According to DFT (r2SCAN), rhombohedral Pd3Au2In2 (space group R-3m) has a mean Bader charge on palladium atoms of -0.30 e, a mean Bader charge on gold atoms of -0.38 e and a mean Bader charge on indium atoms of 0.82 e.
At the DFT (r2SCAN) level, rhombohedral Sc2Mn2Ni15 (space group R-3m) shows a bare plasma frequency ωpl of 3.29 eV, a √⟨v_F²⟩ of 2.39 ×10⁵ m/s, a ρ·λ of 14.1 ×10⁻¹⁶ Ω m², a lowest plasma frequency ωp of 3.11 eV, a maximum plasma energy ħω_p of 3.63 eV and a best-axis ρλ of 11.5 ×10⁻¹⁶ Ω m².
According to r2SCAN+D3(BJ), monoclinic C3F5AuClN (space group P2_1/m) (remark: doubtful) has a reciprocal of the direction-averaged inverse hole effective mass of 2.054 mₑ.
At the PBEsol on HSE06 bands + spin-orbit coupling level, tetragonal ordered In0.5Al0.5Sb (space group P-4m2) shows a direction-averaged μe at 300 K of 7057 cm²/(V s), a μe,ab (300 K) of 7011 cm²/(V s), a μe,∥c (300 K) of 7149 cm²/(V s), a hole mobility μh at 300 K (averaged over directions) of 605.4 cm²/(V s), a mobility of holes parallel to the basal plane at T = 300 K of 663.4 cm²/(V s) and a μh along c at 300 K of 489.4 cm²/(V s). Experimentally, In0.5Al0.5Sb (alloy, F-43m) has a hole mobility of 80 cm²/(V s) (298 K). Experimentally, In0.5Al0.5Sb (alloy, F-43m) has a hole mobility of 80 cm²/(V s) (298 K, p-type).
At the DFT (r2SCAN) level, δ-zinc dicyanoaurate(I) (space group C2/c) shows a mean longitudinal optical phonon energy of 30 meV.
According to AM05, rhombohedral RbIn2TiCl6 (space group R3) ((0001) biaxial strain, ε = -1.5%) has an average DOS within approximately ±0.2 eV of the Fermi level of 0.675 states/eV per atom, a degree of spin polarisation around EF of 100 % and a largest atomic spin magnetic moment of 0.960 Bohr magnetons.
According to r2SCAN+rVV10, tetragonal Tl4Ru2OCl10 (space group I4/mmm) has a ΔE to next VB (same spin) of 0.35 eV.
According to DFT (r2SCAN), tetragonal Rh2Pd2SbAs (space group P4mm) (ε_[110] = +1%, uniaxial) has a lattice constant a of 3.962 Å, a unit-cell parameter c of 6.369 Å, a crystallographic density Dx of 10.22 g cm⁻³, a mean NN distance of 2.475 Å, a shortest Pd–X distance (X in the first shell) of 2.454 Å and a largest Pd–ligand distance in the first coordination shell of 2.909 Å.
According to PBEsol+DMFT, tetragonal CoNi (space group P4/mmm) (superlattice, 3/3 stacking) has a maximum PM-phase persistent d-shell moment of 0.804 Bohr magnetons, a max. d-shell μ_inst of 1.617 Bohr magnetons and a mass enhancement m*/m of 2.169.
At the r2SCAN+U+rVV10 level, C10H20MnO12 (space group P-1) shows a formation enthalpy of -0.78 eV per atom.
At the hybrid DFT (HSE06) level, monoclinic Y(SH)2Cl (space group P2_1/m) shows a calculated VBM–CBM gap of 3.26 eV.
At the r2SCAN+U level, delafossite CuCoO2 (space group R-3m) (600 K) shows a grain-interior phonon thermal conductivity parallel to a at 100 nm grain size of 28 W/m·K, a lattice thermal conductivity along the b axis within a single 100 nm grain of 28 W/m·K and an intragranular κ_lat along the c axis (grain size 100 nm) of 26 W/m·K.
At the DFT (r2SCAN) level, rhombohedral Eu2NH (space group R-3m) shows a zz component of the Eu electric-field-gradient tensor in its principal axis system of 3.28 ×10²¹ V/m², an asymmetry parameter of the electric field gradient at Eu of 0.00, a Eu quadrupolar coupling magnitude of 71.6 MHz, a Eu NQR frequency ν_NQR (highest line) of 21.5 MHz, a zz component of the N electric-field-gradient tensor in its principal axis system of 0.64 ×10²¹ V/m² and an asymmetry parameter of the electric field gradient at N of 0.00.
At the DFT (r2SCAN) level, tetragonal BaPd2SnAs (space group P4/nmm) shows a density of states at the Fermi energy of 0.51 per eV per atom.
According to DFT (r2SCAN), cubic manganese gallium oxide(1 0 0) (space group Fd-3m) has a surface ionization energy of 4.80 eV.
According to DFT (r2SCAN), monoclinic Y2GaCrO6 (space group P2_1/c) has a crystallographic density Dx of 5.99 g cm⁻³, an E_compound − E_competing phases of 18 meV/atom and a cohesion energy of 6.26 eV per atom.